r²SCAN run on InZnAsSe [#160] finished: conduction-band effective mass = 0.06 mₑ
r²SCAN run on TiCr2In2S6 [#12] finished: Weiss temperature = 56 K